DFT results

Crystal, Symmetry, Functional, Result
Ba2Ga2Sn, C2/m, r²SCAN, main component V_zz of the EFG tensor at Sn -12.7 ×10²¹ V/m²
Cs3Au3As2, R-3m, r2SCAN+rVV10, main component V_zz of the EFG tensor at As -1.47 ×10²¹ V/m²; As quadrupolar asymmetry parameter η_Q 0.00; As NQCC (absolute value) 11.0 MHz; highest ν_NQR(As) 5.52 MHz
CaPt3Si, I4mm, r²SCAN, main component V_zz of the EFG tensor at Ca 1.74 ×10²¹ V/m²; Ca quadrupolar asymmetry parameter η_Q 0.00; Ca NQCC (absolute value) 1.72 MHz; highest ν_NQR(Ca) 0.368 MHz; main component V_zz of the EFG tensor at Si -4.00 ×10²¹ V/m²; Si quadrupolar asymmetry parameter η_Q 0.00
Na2Ag3OsO6, C2/m, r²SCAN, main component V_zz of the EFG tensor at Na 0.64 ×10²¹ V/m²; Na quadrupolar asymmetry parameter η_Q 0.00; Na NQCC (absolute value) 1.62 MHz; highest ν_NQR(Na) 0.809 MHz
V2MnRh, P4/mmm, r²SCAN, main component V_zz of the EFG tensor at V 0.57 ×10²¹ V/m²; V quadrupolar asymmetry parameter η_Q 0.00; V NQCC (absolute value) 0.714 MHz; highest ν_NQR(V) 0.153 MHz; main component V_zz of the EFG tensor at Mn 0.59 ×10²¹ V/m²; Mn quadrupolar asymmetry parameter η_Q 0.00
Ca2Rh2Ga3, C2/m, r²SCAN, main component V_zz of the EFG tensor at Ca -3.48 ×10²¹ V/m²; Ca quadrupolar asymmetry parameter η_Q 0.20; Ca NQCC (absolute value) 3.43 MHz; highest ν_NQR(Ca) 0.733 MHz; main component V_zz of the EFG tensor at Rh -11.1 ×10²¹ V/m²; Rh quadrupolar asymmetry parameter η_Q 0.38
ZrIr, P21/m, r²SCAN, main component V_zz of the EFG tensor at Zr 4.74 ×10²¹ V/m²; Zr quadrupolar asymmetry parameter η_Q 0.56; Zr NQCC (absolute value) 20.2 MHz; highest ν_NQR(Zr) 5.74 MHz
Zr3InN, R-3c, r²SCAN, main component V_zz of the EFG tensor at Zr -14.2 ×10²¹ V/m²; Zr quadrupolar asymmetry parameter η_Q 0.09; Zr NQCC (absolute value) 60.4 MHz; highest ν_NQR(Zr) 18.1 MHz; main component V_zz of the EFG tensor at In -3.88 ×10²¹ V/m²; In quadrupolar asymmetry parameter η_Q 0.00
MgCdPdO4, Imma, r²SCAN, main component V_zz of the EFG tensor at Mg 2.06 ×10²¹ V/m²; Mg quadrupolar asymmetry parameter η_Q 0.60; Mg NQCC (absolute value) 9.90 MHz; highest ν_NQR(Mg) 2.80 MHz; main component V_zz of the EFG tensor at Cd -7.87 ×10²¹ V/m²; Cd quadrupolar asymmetry parameter η_Q 0.57
CaH2P2O7, C2/c, r²SCAN, main component V_zz of the EFG tensor at Ca -3.59 ×10²¹ V/m²; Ca quadrupolar asymmetry parameter η_Q 0.92; Ca NQCC (absolute value) 3.54 MHz; highest ν_NQR(Ca) 0.689 MHz; main component V_zz of the EFG tensor at H 2.34 ×10²¹ V/m²; H quadrupolar asymmetry parameter η_Q 0.13
YAgTe2, P-421m, r2SCAN+rVV10, main component V_zz of the EFG tensor at Ag 4.43 ×10²¹ V/m²; Ag quadrupolar asymmetry parameter η_Q 0.00; main component V_zz of the EFG tensor at Y -1.23 ×10²¹ V/m²; Y quadrupolar asymmetry parameter η_Q 0.63; main component V_zz of the EFG tensor at Te 12.4 ×10²¹ V/m²; Te quadrupolar asymmetry parameter η_Q 0.87
Sc3NSe, Cmcm, r²SCAN, main component V_zz of the EFG tensor at N -1.00 ×10²¹ V/m²; N quadrupolar asymmetry parameter η_Q 0.13; N NQCC (absolute value) 0.495 MHz; highest ν_NQR(N) 0.387 MHz; main component V_zz of the EFG tensor at Se -9.15 ×10²¹ V/m²; Se quadrupolar asymmetry parameter η_Q 0.26
Pt2GaGe, Pmmn, r²SCAN, main component V_zz of the EFG tensor at Ga 3.35 ×10²¹ V/m²; Ga quadrupolar asymmetry parameter η_Q 0.30; Ga NQCC (absolute value) 13.9 MHz; highest ν_NQR(Ga) 7.03 MHz; main component V_zz of the EFG tensor at Ge 2.64 ×10²¹ V/m²; Ge quadrupolar asymmetry parameter η_Q 0.57
Rb2USe2Br2, I4/mmm, r2SCAN+rVV10, main component V_zz of the EFG tensor at Rb -1.87 ×10²¹ V/m²; Rb quadrupolar asymmetry parameter η_Q 0.04; Rb NQCC (absolute value) 6.02 MHz; highest ν_NQR(Rb) 3.01 MHz; main component V_zz of the EFG tensor at Se 1.57 ×10²¹ V/m²; Se quadrupolar asymmetry parameter η_Q 0.81
Pt3Rh2Se10, P-3m1, r2SCAN+rVV10, main component V_zz of the EFG tensor at Rh 2.60 ×10²¹ V/m²; Rh quadrupolar asymmetry parameter η_Q 0.00
CaMg2OsH8, P-3m1, r²SCAN, main component V_zz of the EFG tensor at Ca -3.63 ×10²¹ V/m²; Ca quadrupolar asymmetry parameter η_Q 0.00; Ca NQCC (absolute value) 3.58 MHz; highest ν_NQR(Ca) 0.768 MHz; main component V_zz of the EFG tensor at Mg -0.60 ×10²¹ V/m²; Mg quadrupolar asymmetry parameter η_Q 0.00
Zr2PdZn, P4/mmm, r²SCAN, main component V_zz of the EFG tensor at Zr -0.90 ×10²¹ V/m²; Zr quadrupolar asymmetry parameter η_Q 0.00; Zr NQCC (absolute value) 3.82 MHz; highest ν_NQR(Zr) 1.15 MHz; main component V_zz of the EFG tensor at Pd -7.67 ×10²¹ V/m²; Pd quadrupolar asymmetry parameter η_Q 0.00
CaP7, P21/c, r²SCAN, main component V_zz of the EFG tensor at Ca 1.46 ×10²¹ V/m²; Ca quadrupolar asymmetry parameter η_Q 0.24; Ca NQCC (absolute value) 1.44 MHz; highest ν_NQR(Ca) 0.307 MHz
Ba2MgAl2, C2/m, r²SCAN, main component V_zz of the EFG tensor at Mg 0.62 ×10²¹ V/m²; Mg quadrupolar asymmetry parameter η_Q 0.18; Mg NQCC (absolute value) 3.00 MHz; highest ν_NQR(Mg) 0.893 MHz
LiNO3, R-3c, r²SCAN, main component V_zz of the EFG tensor at Li -0.056 ×10²¹ V/m²; Li quadrupolar asymmetry parameter η_Q 0.00; Li NQCC (absolute value) 0.055 MHz; highest ν_NQR(Li) 0.027 MHz; main component V_zz of the EFG tensor at N -0.42 ×10²¹ V/m²; N quadrupolar asymmetry parameter η_Q 0.00
Ca5CdPb3, P63/mcm, r²SCAN, main component V_zz of the EFG tensor at Cd -2.19 ×10²¹ V/m²; Cd quadrupolar asymmetry parameter η_Q 0.00; main component V_zz of the EFG tensor at Pb -37.9 ×10²¹ V/m²; Pb quadrupolar asymmetry parameter η_Q 0.48
ZrF4, I41/amd, r²SCAN, main component V_zz of the EFG tensor at Zr 6.74 ×10²¹ V/m²; Zr quadrupolar asymmetry parameter η_Q 0.00; Zr NQCC (absolute value) 28.7 MHz; highest ν_NQR(Zr) 8.60 MHz; main component V_zz of the EFG tensor at F 6.37 ×10²¹ V/m²; F quadrupolar asymmetry parameter η_Q 0.14
YPt2Zn2, P21/m, r²SCAN, main component V_zz of the EFG tensor at Y -6.57 ×10²¹ V/m²; Y quadrupolar asymmetry parameter η_Q 0.67
C12H17NO7, C2, r2SCAN+rVV10, main component V_zz of the EFG tensor at N -8.65 ×10²¹ V/m²; N quadrupolar asymmetry parameter η_Q 0.31; N NQCC (absolute value) 4.28 MHz; highest ν_NQR(N) 3.54 MHz
Y5ZrAs6, C2/m, r²SCAN, main component V_zz of the EFG tensor at Zr 0.28 ×10²¹ V/m²; Zr quadrupolar asymmetry parameter η_Q 0.27; Zr NQCC (absolute value) 1.21 MHz; highest ν_NQR(Zr) 0.357 MHz
Ho2Cu(SO4)2(TeO3)2, P-1, r2SCAN+U, main component V_zz of the EFG tensor at S -1.75 ×10²¹ V/m²; S quadrupolar asymmetry parameter η_Q 0.88; S NQCC (absolute value) 2.94 MHz; highest ν_NQR(S) 1.65 MHz
Ta3CoGa2C, Fd-3m, r²SCAN, main component V_zz of the EFG tensor at Ta -28.7 ×10²¹ V/m²; Ta quadrupolar asymmetry parameter η_Q 0.24; Ta NQCC (absolute value) 2201 MHz; highest ν_NQR(Ta) 469 MHz; main component V_zz of the EFG tensor at Co -4.88 ×10²¹ V/m²; Co quadrupolar asymmetry parameter η_Q 0.02
Na4EuSi2Se6, C2, r2SCAN+rVV10, main component V_zz of the EFG tensor at Eu -2.95 ×10²¹ V/m²; Eu quadrupolar asymmetry parameter η_Q 0.08; Eu NQCC (absolute value) 64.4 MHz; highest ν_NQR(Eu) 19.3 MHz; main component V_zz of the EFG tensor at Si -3.27 ×10²¹ V/m²; Si quadrupolar asymmetry parameter η_Q 0.10
Sc4GaCSb, Cmcm, r²SCAN, main component V_zz of the EFG tensor at Sb -7.43 ×10²¹ V/m²; Sb quadrupolar asymmetry parameter η_Q 0.14; Sb NQCC (absolute value) 97.6 MHz; highest ν_NQR(Sb) 29.1 MHz
Ca2Ni4GaP3, P-4m2, r²SCAN, main component V_zz of the EFG tensor at Ca -1.20 ×10²¹ V/m²; Ca quadrupolar asymmetry parameter η_Q 0.85; Ca NQCC (absolute value) 1.19 MHz; highest ν_NQR(Ca) 0.235 MHz; main component V_zz of the EFG tensor at Ga -8.85 ×10²¹ V/m²; Ga quadrupolar asymmetry parameter η_Q 0.00
TiNbO4, Cmmm, r2SCAN+U, main component V_zz of the EFG tensor at Ti 1.97 ×10²¹ V/m²; Ti quadrupolar asymmetry parameter η_Q 0.67; Ti NQCC (absolute value) 11.8 MHz; highest ν_NQR(Ti) 2.40 MHz; main component V_zz of the EFG tensor at Nb 1.61 ×10²¹ V/m²; Nb quadrupolar asymmetry parameter η_Q 0.68
FrScO2, Pna21, r²SCAN, main component V_zz of the EFG tensor at Fr 10.3 ×10²¹ V/m²; Fr quadrupolar asymmetry parameter η_Q 0.32; main component V_zz of the EFG tensor at Sc -0.67 ×10²¹ V/m²; Sc quadrupolar asymmetry parameter η_Q 0.64; Sc NQCC (absolute value) 3.55 MHz; highest ν_NQR(Sc) 0.729 MHz